Simulation summary

We ran r2SCAN on the (10-11) surface plane of scandium sulfide (Sc4S) [R-3m] (thickness t = 5.8 Å) (remark: doubtful: the cells may differ in a second way, such as a distortion that only some of them made, so their differences needn't come from the stated change) and found that its distance between the film's outermost nuclei is 4.199 Å and its shortest distance between two atoms is 2.539 Å.